Mg₂TiNbO₅N(121) surface [P1, No. 1] by r²SCAN => surface energy 1.19 J/m²
AuIn6Bi2 [P2/m], (100) surface, 13.4 Å film by LDA (remark: doubtful: it includes the strain energy of another functional's geometry) => surface energy 0.61 J/m²
La₂PdGa₁₀(116) surface [I4/mmm, No. 139], top layer Ga, then 3 Ga by r²SCAN => surface energy 0.90 J/m²
Na₂ZnIn₃(011̄2) surface [R3̄m, No. 166] by r²SCAN => surface energy 0.45 J/m²
Ti₅Mn₇Sn₄(310) surface [P4̄3m, No. 215] by r²SCAN => surface energy 1.53 J/m²
HgGa₂O₄(001) surface [Pnma, No. 62] by r²SCAN => surface energy 0.91 J/m²
SbAlTe3 [P21/m], (010) surface, 6.1 Å film by HSE (remark: doubtful: it includes the strain energy of another functional's geometry) => surface energy 0.22 J/m²
half-Heusler MgPdSb(111) surface [F4̄3m, No. 216] by r2SCAN+rVV10 => surface energy 1.08 J/m²
cubic ZrO₂(211) surface [Fm3̄m, No. 225] by r2SCAN+rVV10 => surface energy 1.67 J/m² [experiment: ZrO2 (monoclinic, P21/c): mean surface energy 3.4 J/m² (surface enthalpy, anhydrous surface, averaged over facets, calorimetry on nanoparticles)]
Ti5WCo4 [P4/mmm], (110) surface, 6.4 Å film by HISS (remark: doubtful: it includes the strain energy of another functional's geometry) => surface energy 2.32 J/m²
NbRuP [Pnma], (010) surface, 7.4 Å film by MACE-MPA-0 (machine-learned potential) => surface energy 2.22 J/m²
layered perovskite La₂Ti₂O₇(101̄) surface [P2₁, No. 4], top layer O, then O by r²SCAN => surface energy 1.13 J/m²
SrLaAlO₄(101) surface [I4mm, No. 107] by r²SCAN => surface energy 1.47 J/m²
Li₂IrSi₃(202̄1) surface [P6₃/mmc, No. 194] by r²SCAN => surface energy 1.23 J/m²
Cs₆Ta₅ReOCl₂F₃₂(101̄) surface [P1, No. 1] by r2SCAN+rVV10 => surface energy 0.18 J/m²
TiO₂(010) surface [Cm, No. 8] by r²SCAN => surface energy 1.49 J/m² [experiment: TiO2 (rutile, P42/mnm): mean surface energy 2.2 J/m² (calorimetry)]
Cd4Sb3As [P21], (001) surface by r2SCAN+rVV10 => surface energy 0.55 J/m²
TiTaAl(101̄0) surface [P6₃/mmc, No. 194], 11.8 Å film by LDA (remark: doubtful: it includes the strain energy of another functional's geometry) => surface energy 2.78 J/m²
MgGa2SiAs4 [I-42m], (110) surface by r2SCAN+rVV10 => surface energy 0.84 J/m²
IrTeSe(101) surface [Pnma, No. 62] by r2SCAN+rVV10 => surface energy 0.81 J/m²
NbGa₂Al(112) surface [I4/mmm, No. 139] by r²SCAN => surface energy 1.53 J/m²
SmAuPb(101̄3) surface [P6₃mc, No. 186] by r²SCAN => surface energy 1.01 J/m²
Pb₃P₂S₈(100) surface [P2₁3, No. 198], top layer S (out of 3 S), then S, Pb, 2 S (out of 3 S) and P by r2SCAN+rVV10 => surface energy 0.34 J/m²
ordered Cs₂Te₁.₅S₁.₅(001) surface [P1, No. 1] by r²SCAN => surface energy 0.16 J/m²
TlCd₂O₂(BO₃) [P2/m, No. 10], (110) facet by r²SCAN (remark: may be polar) => surface energy 0.98 J/m²
BaNd₂NiO₅(010) surface [Immm, No. 71], top layer 2 O, then BaNd₂NiO by r2SCAN+U => surface energy 0.89 J/m²
Sn₆SiO₈(210) surface [F4̄3m, No. 216] by r²SCAN => surface energy 0.50 J/m²
In₅Al₇S₁₈(110) surface [P1, No. 1] by r²SCAN => surface energy 0.52 J/m²
MgP₂(100) surface [P4₃2₁2, No. 96], top layer 2 P, then Mg by r²SCAN => surface energy 1.03 J/m²
KLiSO4 [Pna21], (121) surface by r²SCAN => surface energy 0.41 J/m²
Be2PbSiP4 [I-4], (101) surface by r²SCAN (remark: may be polar) => surface energy 0.93 J/m²
ScHf₃N(100) surface [Pm3̄m, No. 221] by r²SCAN => surface energy 1.69 J/m²